Computed values

formula & space group & case & method & remark & result & expt. \\
\hline
LaCu3Zn2 & P6/mmm & - & r2SCAN & - & PDOS(E$_{F}$) of lanthanum 5d orbitals per eV per atom of La 1.36; PDOS(E$_{F}$) of lanthanum 4f orbitals per eV per atom of La 0.10; PDOS(E$_{F}$) of copper 3d orbitals per eV per atom of Cu 0.11; PDOS(E$_{F}$) of zinc 3d orbitals per eV per atom of Zn 0.015 & - \\
trigonal HgZn$_{3}$Se$_{2}$Te$_{2}$ & P3m1 & - & TPSSh & - & calculated band gap 0.4 eV & - \\
tetragonal SiO$_{2}$ & I$\bar{4}$2d & - & r2SCAN & - & crystallographic density D$_{x}$ 2.24 g/cm³; decomposition energy (negative if stable) 6 meV per atom; cohesive energy E$_{c}$ 6.44 eV atom⁻¹ & SiO2 (phase not stated): density 2.65 g/cm³ (crystalline), cohesive energy 1864.9 kJ/mol, or 6.4428 eV per atom (298 K) \\
monoclinic TiGe$_{2}$O$_{6}$ & C2/c & Al atom occupying a Ti lattice site & r²SCAN with HSE06 band edges & - & charge-state transition level (0/-1) referenced to the VBM 1.70 eV; charge-state transition level (0/-1) under the CBM 3.42 eV & - \\
SrZn2Ga2 & I4/mmm & - & r2SCAN & - & modulus of the zinc nuclear quadrupole coupling e²Qq/h 5.78 MHz; maximum zinc nuclear quadrupole resonance (NQR) frequency 1.74 MHz; Ga-site V$_{zz}$ 1.18 ×10²¹ V/m²; quadrupole asymmetry parameter for gallium 0.00; modulus of the gallium nuclear quadrupole coupling e²Qq/h 4.90 MHz; maximum gallium nuclear quadrupole resonance (NQR) frequency 2.45 MHz & - \\
orthorhombic UK$_{2}$Br$_{5}$ & Pnma & - & r²SCAN+U & - & occupied Br 4p band center relative to the valence band maximum -3.18 eV & - \\
orthorhombic SrMoO$_{4}$ & Cmcm & - & r2SCAN & - & m$_{e}$*[001] 1.5 m_e; effective mass of electrons along the crystallographic b axis 1.6 m_e; electron m* (∥ a) 2.0 m_e & - \\
orthorhombic Rb$_{3}$SbSe$_{4}$ & Pnma & - & r²SCAN+rVV10 & - & closest Sb–Se contact distance 2.48 Å; closest Rb–Se contact distance 3.32 Å & - \\
Ba2SmReO6 & Fm-3m & - & r2SCAN & 4f moments left out & fractional change in magnetic moment per fractional change in volume 0.41; bulk modulus 150 GPa & - \\
chalcopyrite BeSiN$_{2}$ & I$\bar{4}$2d & n-type conduction & HSE06+SOC & - & Seebeck coefficient S at T = 900 K and doping concentration 1e+18 cm⁻³ -587 μV K⁻¹; Seebeck coefficient S at T = 900 K and doping concentration 1e+19 cm⁻³ -391 μV K⁻¹; Seebeck coefficient S at T = 900 K and doping concentration 1e+20 cm⁻³ -209 μV K⁻¹; Seebeck coefficient S at T = 900 K and doping concentration 1e+21 cm⁻³ -70 μV K⁻¹ & - \\
tetragonal TiMnRuSn & I$\bar{4}$m2 & - & r2SCAN & - & modulus of the manganese nuclear quadrupole coupling e²Qq/h 5.03 MHz; maximum manganese nuclear quadrupole resonance (NQR) frequency 1.51 MHz; Ru-site V$_{zz}$ 0.068 ×10²¹ V/m²; quadrupole asymmetry parameter for ruthenium 0.00; modulus of the ruthenium nuclear quadrupole coupling e²Qq/h 0.756 MHz; maximum ruthenium nuclear quadrupole resonance (NQR) frequency 0.227 MHz & - \\
monoclinic Sr$_{2}$YAgS$_{4}$ & P2/m & - & r2SCAN & - & Ag-site V$_{zz}$ 3.58 ×10²¹ V/m²; quadrupole asymmetry parameter for silver 0.01; Y-site V$_{zz}$ -3.86 ×10²¹ V/m²; quadrupole asymmetry parameter for yttrium 0.61 & - \\
monoclinic Cs$_{2}$Be$_{2}$S$_{3}$ & C2/c & - & r²SCAN+rVV10 & - & first-order pressure coefficient of the electronic gap -70.8 meV/GPa; calculated change in band gap per unit volumetric strain 1.36 eV; calculated logarithmic volume derivative of the minimum direct bandgap 0.54 eV; bulk modulus 19.3 GPa & - \\
monoclinic La$_{6}$SbP$_{3}$S$_{2}$ & C2/m & - & r²SCAN+rVV10 & - & formation energy from the elements -2.0 eV atom⁻¹ & - \\
tetragonal TiNbNi$_{2}$Si$_{4}$ & P4mm & - & r2SCAN & - & ω$_{p}$ 2.83 eV; rms band velocity at the Fermi level 3.27 ×10⁵ m/s; ρ$_{0λ}$ product 21.8 ×10⁻¹⁶ Ω m²; plasma frequency along the direction where it is lowest 2.38 eV; largest principal value of ω$_{p}$ 3.03 eV; figure of merit ρλ along the optimal transport axis 19.7 ×10⁻¹⁶ Ω m² & - \\
SiAsTe3 & R-3 & - & r²SCAN+rVV10 & - & m$_{e}$* in the ab plane 0.15 m_e; m$_{e}$*[001] 0.38 m_e & - \\
tetragonal Fe$_{4}$Al$_{3}$Si & P4/mmm & - & r2SCAN & - & average imaginary part of the interband relative permittivity (800–2500 nm) 37 & - \\
In3AlN4 & Cm & Mg on Al's site, in equilibrium with the phases into which the crystal would decompose & r²SCAN with HSE06 band edges & - & energy of formation for net charge 0 with the electron chemical potential at the VBM 1.25 eV; energy of formation for net charge -1 with the electron chemical potential at the VBM 1.30 eV & - \\
SrGa4O7 & C2/c & - & r2SCAN & - & % change in a per 1% change in cell volume 0.36; axial strain ε$_{b}$ (%) at a volume strain of 1% 0.36; axial strain ε$_{c}$ (%) at a volume strain of 1% 0.30 & - \\
SrCaAl4O8 & Imm2 & at 300 K & r2SCAN & - & third-order force as a percentage of the second-order force for classical thermal displacements 15; four-phonon scattering as a percentage of all scattering of heat-carrying phonons 13; percent of lattice heat conduction due to interband phonon tunneling 14 & - \\
rhombohedral CdZn$_{4}$Se$_{5}$ & R3m & Al atom occupying a Zn lattice site, site 3a at 0 0 0.2 & r²SCAN with HSE06 band edges & - & charge-state transition level (+1/0) referenced to the VBM 1.89 eV; charge-state transition level (+1/0) under the CBM 0.02 eV & - \\
D022 NbAl3 & I4/mmm & - & r²SCAN+rVV10 & - & formation energy from the elements -0.5 eV atom⁻¹ & - \\
tetragonal Co$_{2}$HfGa & P4/mmm & - & r²SCAN+SOC & - & orbital moment of Co for c-axis magnetisation 0.029 Bohr magnetons; orbital magnetic moment of cobalt with spins along the a axis 0.029 Bohr magnetons; orbital magnetic moment of hafnium with spins along the a axis -0.009 Bohr magnetons & - \\
hexagonal ScMn$_{6}$Ga$_{2}$Ge$_{4}$ & P$\bar{6}$m2 & - & r2SCAN & - & G-modulus 76.3 GPa; Young's modulus 179 GPa; Poisson ratio 0.17; crystallographic density D$_{x}$ 6.90 g/cm³; bulk modulus 88.2 GPa; elastic anisotropy index Aᵁ 0.09 & - \\